At the r2SCAN+rVV10 with HSE06 band edges level, a monoclinic ZrO2(110)/tetragonal BaAl2Te4(100) stack shows a ΔE_v (ZrO2 relative to BaAl2Te4) of -0.80 eV and a ΔE_c (ZrO2 relative to BaAl2Te4) of 2.39 eV. At the r2SCAN+rVV10 with HSE06 band edges level, an orthorhombic BaSiO3(001)/hexagonal MoS2(0001) stack shows a ΔE_v (BaSiO3 relative to MoS2) of -1.20 eV and a ΔE_c (BaSiO3 relative to MoS2) of 3.81 eV. At the r2SCAN+rVV10 level, a cubic Si(100)/tetragonal MgGeP2(001) stack, coincidence cell 3 (remark: this method missed its lab check) shows a ΔE_v (Si relative to MgGeP2) of 0.10 eV and a ΔE_c (Si relative to MgGeP2) of -0.83 eV. According to r2SCAN+rVV10 with HSE06 band edges, F-43m GaN(110) on I4/mmm Ca4Sb2O(001) has a ΔE_v (GaN relative to Ca4Sb2O) of -1.81 eV and a ΔE_c (GaN relative to Ca4Sb2O) of -0.17 eV. At the r2SCAN+rVV10 with HSE06 band edges level, a hexagonal LaSeF(0001)/trigonal HfSe2(0001) stack shows a ΔE_v (LaSeF relative to HfSe2) of -0.883 eV and a ΔE_c (LaSeF relative to HfSe2) of 0.566 eV. At the r2SCAN+rVV10 with HSE06 band edges level, Fm-3m Li2Te(111) on F-43m ZnSe(111)A, fit 2 shows a ΔE_v (Li2Te relative to ZnSe) of -0.211 eV and a ΔE_c (Li2Te relative to ZnSe) of 0.367 eV. According to r2SCAN+rVV10 with HSE06 band edges, a trigonal Mg3Sb2(10-11)/hexagonal Li3As(10-11) stack has a ΔE_v (Mg3Sb2 relative to Li3As) of 0.558 eV and a ΔE_c (Mg3Sb2 relative to Li3As) of -0.00616 eV. According to r2SCAN+rVV10 with HSE06 band edges, an orthorhombic ScAlO3(001)/SiC(110) [F-43m] stack has a ΔE_v (ScAlO3 relative to SiC) of -2.96 eV and a ΔE_c (ScAlO3 relative to SiC) of 1.35 eV.